DFT results

We ran spin-polarised G0W0 from HSE06 on MnFeF₆ in P1̄, #2 (start: HSE06) and found that its separation between the conduction band edge and the lowest unoccupied d level in G₀W₀ starting from HSE06 is 0.00 eV.